DFT results

C3I3N3 (R-3c) / DFT (LDA) / cell volume V (hexagonal axes, Z = 6): 1012 Å³
Bi4Pb7Se13 (C2/m) / r2SCAN+rVV10 / cell volume V: 1398 Å³ / number of atoms in the cell: 48
In2TeP (Imma) / r2SCAN+D3(BJ) / unit cell volume (Z = 4): 429.2 Å³ / volume per atom: 26.83 Å³
KBaSc2O6 (P4/mmm) / DFT-PBEsol / cell volume: 141.9 Å³ / number of atoms in the cell: 10
Ag3AsS4 (Pmn21) / DFT-HSE06 / unit cell volume (16 atoms): 367.8 Å³
ordered In0.875Al0.125N (P3m1) / PET-OMat-S (machine-learned potential) / conventional cell volume (16 atoms): 246.3 Å³
AgBr2Cl2LiTl2 (Pmm2) / DFT-r2SCAN / volume of the conventional unit cell (Z = 1): 226.6 Å³
CrIr3 (Pm-3m) / WC / unit-cell volume (Z = 1): 54.25 Å³ / volume per atom: 13.56 Å³
CrSiTe3 (R-3) / r2SCAN+D3(BJ) / unit-cell volume (hexagonal axes): 830.6 Å³ / number of formula units Z: 6 / volume per atom: 27.69 Å³
Y(CO3)(OH)·H2O (P21) / r2SCAN+rVV10 / cell volume V (20 atoms): 192.8 Å³
Cu2S2Se2SiZn (Fmm2) / DFT (LDA) / volume of the conventional unit cell (32 atoms): 597.2 Å³
InS3Sc (R3m) / vdW-DF-cx / cell volume V (hexagonal axes, Z = 3): 343.2 Å³